| compound | space group | method | result |
|---|---|---|---|
| Cs2SeS | P2_1/c | r2SCAN+rVV10 | E_f -1.13 eV atom⁻¹ |
| Mo8InRbO16 | P-1 | r2SCAN meta-GGA | incompressibility 83 GPa |
| Zr4FeAl | P4/mcc | r2SCAN with spin–orbit coupling | iron orbital moment m_orb for S ∥ a 0.037 μB |
| In4SiS4 | Cc | r2SCAN+rVV10 | stiffness matrix element C11 45.9 GPa; stiffness matrix element C12 11.4 GPa; stiffness matrix element C13 24.2 GPa; stiffness matrix element C22 41.4 GPa; stiffness matrix element C23 12.6 GPa; stiffness matrix element C33 36.6 GPa |